Calculated properties

FeRh2Ge [I4/mmm] by GGA-PBEsol → longitudinal sound velocity v_l (polycrystalline) 5.558 km s⁻¹, polycrystalline transverse sound velocity 2.655 km s⁻¹, Debye temperature Θ_D from the average sound velocity 376.5 K
ordered Ga0.75Al0.25Sb0.25As0.75 [Amm2, #38] by GGA-PBEsol → longitudinal sound velocity v_l (polycrystalline) 4.735 km s⁻¹, polycrystalline transverse sound velocity 2.704 km s⁻¹, Debye temperature Θ_D from the average sound velocity 309.1 K
NiAgIn [Imma, #74] by GGA-PBEsol → longitudinal sound velocity v_l (polycrystalline) 4.317 km s⁻¹, polycrystalline transverse sound velocity 2.249 km s⁻¹, Debye temperature Θ_D from the average sound velocity 285.9 K
CoNi5Te8 [F-43m, #216] by SevenNet-l3i5 (machine-learned potential) → longitudinal sound velocity v_l (polycrystalline) 3.962 km s⁻¹, polycrystalline transverse sound velocity 1.640 km s⁻¹, Debye temperature Θ_D from the average sound velocity 197.6 K